DFT results

| Formula | Symmetry | Method | Remark | Net moment [μB per atom] |
|---|---|---|---|---|
| CsK$_{2}$Lu$_{3}$O$_{6}$ | P$\bar{3}$m1, trigonal | HSE | - | 0.00 |
| Mn$_{3}$GeC | I4/mcm, tetragonal | r²SCAN | - | 0.21 |
| Cs$_{2}$AuICl$_{6}$ | C2/m, monoclinic | r²SCAN | - | 0.00 |
| Sc$_{3}$Al$_{6}$Si$_{2}$ | C2/m, monoclinic | GGA-PBE | - | 0.00 |
| Hg$_{3}$MnTe$_{2}$Cl$_{4}$ | C2/m, monoclinic | r2SCAN+rVV10 | - | 0.00 |
| NiTcO$_{3}$ | R3c, rhombohedral | r²SCAN | - | 0.00 |
| ErPtSi | Pnma | r²SCAN | 4f moments left out | 0.00 |
| marcasite-type OsP2 | Pnnm | r²SCAN | - | 0.00 |